At the RPBE level, NiGeO3 in P2_1/c, no. 14 (compare: mixture) shows a RPBE band gap of 1.20 eV.